Computed values

Task: estimate the DFT-r2SCAN result for gamma-tungstic oxide (remark: no self-trapped carrier was found).
Answer: stabilization energy due to electron self-trapping 0.00 eV

Q: What does r2SCAN+rVV10 give for GaNbSi22O48 (C2, monoclinic)?
A: The stabilization energy due to electron self-trapping is 1.05 eV and the depth of the electron polaron state below the conduction band minimum is 2.11 eV.